| formula | space group | method | result |
|---|---|---|---|
| Sr2Cu6As3 | P-62m | r2SCAN | interband ε2 (0.5 eV) 6.5; interband ε2 (0.75 eV) 9.0; interband ε2 (1 eV) 10; interband ε2 (1.25 eV) 11; interband ε2 (1.5 eV) 14; interband ε2 (2 eV) 13 |
| Ni3ZnB | P63/mmc | r2SCAN | interband ε2 (0.5 eV) 74; interband ε2 (0.75 eV) 60; interband ε2 (1 eV) 45; interband ε2 (1.25 eV) 31; interband ε2 (1.5 eV) 18; interband ε2 (2 eV) 10 |
| Ta4WC5 | R-3m | r2SCAN | interband ε2 (0.5 eV) 132; interband ε2 (0.75 eV) 53; interband ε2 (1 eV) 32; interband ε2 (1.25 eV) 21; interband ε2 (1.5 eV) 14; interband ε2 (2 eV) 10 |
| HfCo2Ni | P4/mmm | r2SCAN | interband ε2 (0.5 eV) 20; interband ε2 (0.75 eV) 17; interband ε2 (1 eV) 19; interband ε2 (1.25 eV) 21; interband ε2 (1.5 eV) 19; interband ε2 (2 eV) 34 |
| Nb6SnBi | Pm-3 | r2SCAN | interband ε2 (0.5 eV) 69; interband ε2 (0.75 eV) 54; interband ε2 (1 eV) 37; interband ε2 (1.25 eV) 38; interband ε2 (1.5 eV) 38; interband ε2 (2 eV) 26 |
| SmZn2Al2 | I4/mmm | r2SCAN | interband ε2 (0.5 eV) 43; interband ε2 (0.75 eV) 26; interband ε2 (1 eV) 25; interband ε2 (1.25 eV) 34; interband ε2 (1.5 eV) 27; interband ε2 (2 eV) 24 |
| Mg3Pt2Zn2 | C2/m | r2SCAN | interband ε2 (3 eV) 8.2; interband ε2 (5 eV) 5.0 |
| WCoP8 | P-31c | r2SCAN | interband ε2 (3 eV) 19; interband ε2 (5 eV) 20 |